DFT results

Crystal & Symmetry & System & Functional & Result \\
\hline
R-3m Sr3P2O8(0001) on Fm-3m Rb2O(111) & - & - & r2SCAN+rVV10 & W_sep 0.814 J/m2; shortest interatomic distance across the interface 2.39 Å; interface dipole (ID) 1.66 eV \\
C10H10Cl6OZr & P-1 & - & r2SCAN+rVV10 & absolute value of the nuclear quadrupole coupling constant of oxygen 8.22 MHz; highest-frequency O NQR line 2.32 MHz \\
Ta2NbMoB4 & Amm2 & - & r2SCAN meta-GGA & 5d orbital population per Ta atom (occupied states) 3.9; mean energy of the filled tantalum 5d states measured from the Fermi level -3.63 eV; 4d orbital population per Nb atom (occupied states) 4.2; mean energy of the filled niobium 4d states measured from the Fermi level -3.41 eV; 4d orbital population per Mo atom (occupied states) 5.1; mean energy of the filled molybdenum 4d states measured from the Fermi level -3.54 eV \\
Sr2TiO9P2 & No. 9 & at 600 K & r2SCAN meta-GGA & lattice thermal conductivity κL 1.5 W/(m K); lattice thermal conductivity κ_pure of isotopically pure material 1.5 W/(m K); lattice contribution to the thermal conductivity with 100 nm grains 1.5 W/(m K); phonon thermal diffusivity 0.51 mm²/s; constant-volume volumetric heat capacity ρc_v 2.99 MJ/(m³ K); heat-capacity-weighted phonon–phonon linewidth in per cent of frequency 6.1 \\